Computed values

triclinic WCl₄ [P-1] | r2SCAN+U+rVV10 | isochoric molar heat capacity at 50 K 38.0 J/(mol K) | isochoric molar heat capacity at 100 K 73.0 J/(mol K) | isochoric molar heat capacity at 200 K 104.5 J/(mol K) | isochoric molar heat capacity at 298 K 114.5 J/(mol K) | isochoric molar heat capacity at 600 K 122.0 J/(mol K) | isochoric molar heat capacity at 1000 K 123.5 J/(mol K) [measured: WCl4 (C2/m): heat capacity 129.7 J/(mol K) (298 K)]
trigonal K₂SO₃ [P-3m1] | r2SCAN | isochoric molar heat capacity at 50 K 45.0 J/(mol K) | isochoric molar heat capacity at 100 K 78.6 J/(mol K) | isochoric molar heat capacity at 200 K 103.2 J/(mol K) | isochoric molar heat capacity at 298 K 117.0 J/(mol K) | isochoric molar heat capacity at 600 K 137.4 J/(mol K) | isochoric molar heat capacity at 1000 K 144.6 J/(mol K)
hexagonal Sn₃Pd₂NiLa₃ [P-62m] | r2SCAN | isochoric molar heat capacity at 50 K 110.7 J/(mol K) | isochoric molar heat capacity at 100 K 182.7 J/(mol K) | isochoric molar heat capacity at 200 K 212.4 J/(mol K) | isochoric molar heat capacity at 298 K 218.7 J/(mol K) | isochoric molar heat capacity at 600 K 223.2 J/(mol K) | isochoric molar heat capacity at 1000 K 224.1 J/(mol K)
monoclinic MnMg₃S₄ [P2/c] | r2SCAN | isochoric molar heat capacity at 50 K 29.6 J/(mol K) | isochoric molar heat capacity at 100 K 99.2 J/(mol K) | isochoric molar heat capacity at 200 K 163.2 J/(mol K) | isochoric molar heat capacity at 298 K 181.6 J/(mol K) | isochoric molar heat capacity at 600 K 195.2 J/(mol K) | isochoric molar heat capacity at 1000 K 197.6 J/(mol K)
L12 CuNi₃ | r2SCAN | isochoric molar heat capacity at 50 K 14.8 J/(mol K) | isochoric molar heat capacity at 100 K 52.0 J/(mol K) | isochoric molar heat capacity at 200 K 83.2 J/(mol K) | isochoric molar heat capacity at 298 K 91.6 J/(mol K) | isochoric molar heat capacity at 600 K 97.6 J/(mol K) | isochoric molar heat capacity at 1000 K 99.2 J/(mol K)
monoclinic VB₂F₈ [C2/m] | r2SCAN+U+rVV10 | isochoric molar heat capacity at 50 K 43 J/(mol K) | isochoric molar heat capacity at 100 K 87 J/(mol K) | isochoric molar heat capacity at 200 K 148 J/(mol K) | isochoric molar heat capacity at 298 K 186 J/(mol K) | isochoric molar heat capacity at 600 K 240 J/(mol K) | isochoric molar heat capacity at 1000 K 260 J/(mol K)
trigonal CaSb₄Te₇ [P-3m1] | r2SCAN+rVV10 | isochoric molar heat capacity at 50 K 169 J/(mol K) | isochoric molar heat capacity at 100 K 252 J/(mol K) | isochoric molar heat capacity at 200 K 286 J/(mol K) | isochoric molar heat capacity at 298 K 293 J/(mol K) | isochoric molar heat capacity at 600 K 298 J/(mol K) | isochoric molar heat capacity at 1000 K 299 J/(mol K)
orthorhombic SnAl₂O₄F₂ [Pnma] | r2SCAN | isochoric molar heat capacity at 50 K 15.3 J/(mol K) | isochoric molar heat capacity at 100 K 52.2 J/(mol K) | isochoric molar heat capacity at 200 K 118.8 J/(mol K) | isochoric molar heat capacity at 298 K 158.4 J/(mol K) | isochoric molar heat capacity at 600 K 203.4 J/(mol K) | isochoric molar heat capacity at 1000 K 216.0 J/(mol K)
CaP4O11 [P21/c] | r2SCAN | isochoric molar heat capacity at 50 K 46 J/(mol K) | isochoric molar heat capacity at 100 K 104 J/(mol K) | isochoric molar heat capacity at 200 K 192 J/(mol K) | isochoric molar heat capacity at 298 K 248 J/(mol K) | isochoric molar heat capacity at 600 K 334 J/(mol K) | isochoric molar heat capacity at 1000 K 371 J/(mol K)
trigonal IrCrYO₆ [P-31c] | r2SCAN+U | isochoric molar heat capacity at 50 K 23.4 J/(mol K) | isochoric molar heat capacity at 100 K 63.9 J/(mol K) | isochoric molar heat capacity at 200 K 130.5 J/(mol K) | isochoric molar heat capacity at 298 K 169.2 J/(mol K) | isochoric molar heat capacity at 600 K 207.0 J/(mol K) | isochoric molar heat capacity at 1000 K 217.8 J/(mol K)
orthorhombic CrCsO₃Cl [Pnma] | r2SCAN | isochoric molar heat capacity at 50 K 54.0 J/(mol K) | isochoric molar heat capacity at 100 K 79.8 J/(mol K) | isochoric molar heat capacity at 200 K 105.0 J/(mol K) | isochoric molar heat capacity at 298 K 118.8 J/(mol K) | isochoric molar heat capacity at 600 K 137.4 J/(mol K) | isochoric molar heat capacity at 1000 K 144.6 J/(mol K)
monoclinic InAuS [P2₁/c] | r2SCAN | isochoric molar heat capacity at 50 K 28.8 J/(mol K) | isochoric molar heat capacity at 100 K 49.5 J/(mol K) | isochoric molar heat capacity at 200 K 65.7 J/(mol K) | isochoric molar heat capacity at 298 K 70.5 J/(mol K) | isochoric molar heat capacity at 600 K 73.8 J/(mol K) | isochoric molar heat capacity at 1000 K 74.4 J/(mol K)
orthorhombic MoCuTeO₆ [P2₁2₁2] | r2SCAN+rVV10 | isochoric molar heat capacity at 50 K 33.3 J/(mol K) | isochoric molar heat capacity at 100 K 81.0 J/(mol K) | isochoric molar heat capacity at 200 K 139.5 J/(mol K) | isochoric molar heat capacity at 298 K 171.0 J/(mol K) | isochoric molar heat capacity at 600 K 206.1 J/(mol K) | isochoric molar heat capacity at 1000 K 216.9 J/(mol K)
cubic Sr₈N₄S [F-43m] | r2SCAN+rVV10 | isochoric molar heat capacity at 50 K 99 J/(mol K) | isochoric molar heat capacity at 100 K 195 J/(mol K) | isochoric molar heat capacity at 200 K 274 J/(mol K) | isochoric molar heat capacity at 298 K 299 J/(mol K) | isochoric molar heat capacity at 600 K 317 J/(mol K) | isochoric molar heat capacity at 1000 K 322 J/(mol K)
AsP5 [Cm] | r2SCAN+rVV10 | isochoric molar heat capacity at 50 K 27.0 J/(mol K) | isochoric molar heat capacity at 100 K 62.4 J/(mol K) | isochoric molar heat capacity at 200 K 108.0 J/(mol K) | isochoric molar heat capacity at 298 K 127.2 J/(mol K) | isochoric molar heat capacity at 600 K 143.4 J/(mol K) | isochoric molar heat capacity at 1000 K 147.6 J/(mol K)
orthorhombic CaSF [Cmce] | r2SCAN | isochoric molar heat capacity at 50 K 11.1 J/(mol K) | isochoric molar heat capacity at 100 K 36.0 J/(mol K) | isochoric molar heat capacity at 200 K 59.4 J/(mol K) | isochoric molar heat capacity at 298 K 66.9 J/(mol K) | isochoric molar heat capacity at 600 K 72.6 J/(mol K) | isochoric molar heat capacity at 1000 K 74.1 J/(mol K)
SiSeS [Cmmm] | r2SCAN+rVV10 | isochoric molar heat capacity at 50 K 18.6 J/(mol K) | isochoric molar heat capacity at 100 K 35.4 J/(mol K) | isochoric molar heat capacity at 200 K 54.3 J/(mol K) | isochoric molar heat capacity at 298 K 63.3 J/(mol K) | isochoric molar heat capacity at 600 K 71.4 J/(mol K) | isochoric molar heat capacity at 1000 K 73.5 J/(mol K)
triclinic RbH₃P₂O₆ [P-1] | r2SCAN | isochoric molar heat capacity at 50 K 49 J/(mol K) | isochoric molar heat capacity at 100 K 85 J/(mol K) | isochoric molar heat capacity at 200 K 132 J/(mol K) | isochoric molar heat capacity at 298 K 164 J/(mol K) | isochoric molar heat capacity at 600 K 228 J/(mol K) | isochoric molar heat capacity at 1000 K 264 J/(mol K)
Sn5S6 [C2/m] | r2SCAN+rVV10 | isochoric molar heat capacity at 50 K 113 J/(mol K) | isochoric molar heat capacity at 100 K 205 J/(mol K) | isochoric molar heat capacity at 200 K 253 J/(mol K) | isochoric molar heat capacity at 298 K 264 J/(mol K) | isochoric molar heat capacity at 600 K 272 J/(mol K) | isochoric molar heat capacity at 1000 K 274 J/(mol K)
orthorhombic CoScSi [Pnma] | r2SCAN | isochoric molar heat capacity at 50 K 7.5 J/(mol K) | isochoric molar heat capacity at 100 K 30.9 J/(mol K) | isochoric molar heat capacity at 200 K 56.7 J/(mol K) | isochoric molar heat capacity at 298 K 65.7 J/(mol K) | isochoric molar heat capacity at 600 K 72.3 J/(mol K) | isochoric molar heat capacity at 1000 K 73.8 J/(mol K)
tsumoite (BiTe) | r2SCAN+rVV10 | isochoric molar heat capacity at 50 K 32.4 J/(mol K) | isochoric molar heat capacity at 100 K 44.2 J/(mol K) | isochoric molar heat capacity at 200 K 48.4 J/(mol K) | isochoric molar heat capacity at 298 K 49.2 J/(mol K) | isochoric molar heat capacity at 600 K 49.8 J/(mol K) | isochoric molar heat capacity at 1000 K 49.8 J/(mol K)
monoclinic Ba₂CaB₂O₆ [C2/m] | r2SCAN | isochoric molar heat capacity at 50 K 43 J/(mol K) | isochoric molar heat capacity at 100 K 100 J/(mol K) | isochoric molar heat capacity at 200 K 160 J/(mol K) | isochoric molar heat capacity at 298 K 191 J/(mol K) | isochoric molar heat capacity at 600 K 240 J/(mol K) | isochoric molar heat capacity at 1000 K 260 J/(mol K)
tetragonal WTaMnO₆ [P4₂nm] | r2SCAN+U | isochoric molar heat capacity at 50 K 26.1 J/(mol K) | isochoric molar heat capacity at 100 K 71.1 J/(mol K) | isochoric molar heat capacity at 200 K 136.8 J/(mol K) | isochoric molar heat capacity at 298 K 171.9 J/(mol K) | isochoric molar heat capacity at 600 K 207.9 J/(mol K) | isochoric molar heat capacity at 1000 K 217.8 J/(mol K)
cubic Au₃Pr₃Sb₄ [I-43d] | r2SCAN+rVV10 | isochoric molar heat capacity at 50 K 128 J/(mol K) | isochoric molar heat capacity at 100 K 205 J/(mol K) | isochoric molar heat capacity at 200 K 237 J/(mol K) | isochoric molar heat capacity at 298 K 244 J/(mol K) | isochoric molar heat capacity at 600 K 248 J/(mol K) | isochoric molar heat capacity at 1000 K 249 J/(mol K)
ZnFeTi(PO4)3 [R3c] | r2SCAN+U | isochoric molar heat capacity at 50 K 45 J/(mol K) | isochoric molar heat capacity at 100 K 117 J/(mol K) | isochoric molar heat capacity at 200 K 227 J/(mol K) | isochoric molar heat capacity at 298 K 293 J/(mol K) | isochoric molar heat capacity at 600 K 389 J/(mol K) | isochoric molar heat capacity at 1000 K 425 J/(mol K)
Dy2O2(CN2) [P-3m1] | r2SCAN | isochoric molar heat capacity at 50 K 21.7 J/(mol K) | isochoric molar heat capacity at 100 K 58.1 J/(mol K) | isochoric molar heat capacity at 200 K 103.6 J/(mol K) | isochoric molar heat capacity at 298 K 126.7 J/(mol K) | isochoric molar heat capacity at 600 K 153.3 J/(mol K) | isochoric molar heat capacity at 1000 K 164.5 J/(mol K)
trigonal YF₃ [P-3c1] | r2SCAN | isochoric molar heat capacity at 50 K 12.8 J/(mol K) | isochoric molar heat capacity at 100 K 38.4 J/(mol K) | isochoric molar heat capacity at 200 K 71.6 J/(mol K) | isochoric molar heat capacity at 298 K 84.8 J/(mol K) | isochoric molar heat capacity at 600 K 95.6 J/(mol K) | isochoric molar heat capacity at 1000 K 98.4 J/(mol K) [measured: YF3 (Pnma): heat capacity 95.2 J/(mol K)]
monoclinic KAsOF₄ [P2₁/c] | r2SCAN | isochoric molar heat capacity at 50 K 35.7 J/(mol K) | isochoric molar heat capacity at 100 K 67.2 J/(mol K) | isochoric molar heat capacity at 200 K 110.6 J/(mol K) | isochoric molar heat capacity at 298 K 135.8 J/(mol K) | isochoric molar heat capacity at 600 K 162.4 J/(mol K) | isochoric molar heat capacity at 1000 K 170.1 J/(mol K)
rhombohedral Ba₂ZnB₂O₆ [R-3m] | r2SCAN | isochoric molar heat capacity at 50 K 44 J/(mol K) | isochoric molar heat capacity at 100 K 102 J/(mol K) | isochoric molar heat capacity at 200 K 161 J/(mol K) | isochoric molar heat capacity at 298 K 194 J/(mol K) | isochoric molar heat capacity at 600 K 241 J/(mol K) | isochoric molar heat capacity at 1000 K 261 J/(mol K)
cubic Zn₇Mo [Fm-3m] | r2SCAN | isochoric molar heat capacity at 50 K 68.8 J/(mol K) | isochoric molar heat capacity at 100 K 141.6 J/(mol K) | isochoric molar heat capacity at 200 K 181.6 J/(mol K) | isochoric molar heat capacity at 298 K 191.2 J/(mol K) | isochoric molar heat capacity at 600 K 197.6 J/(mol K) | isochoric molar heat capacity at 1000 K 198.4 J/(mol K)
AgNiRuF6 [P-31c] | r2SCAN+U | isochoric molar heat capacity at 50 K 47.7 J/(mol K) | isochoric molar heat capacity at 100 K 99.9 J/(mol K) | isochoric molar heat capacity at 200 K 164.7 J/(mol K) | isochoric molar heat capacity at 298 K 192.6 J/(mol K) | isochoric molar heat capacity at 600 K 215.1 J/(mol K) | isochoric molar heat capacity at 1000 K 221.4 J/(mol K)
BaYCuTe3 [Cmcm] | r2SCAN+rVV10 | isochoric molar heat capacity at 50 K 78.6 J/(mol K) | isochoric molar heat capacity at 100 K 123.0 J/(mol K) | isochoric molar heat capacity at 200 K 142.2 J/(mol K) | isochoric molar heat capacity at 298 K 146.4 J/(mol K) | isochoric molar heat capacity at 600 K 148.8 J/(mol K) | isochoric molar heat capacity at 1000 K 149.4 J/(mol K)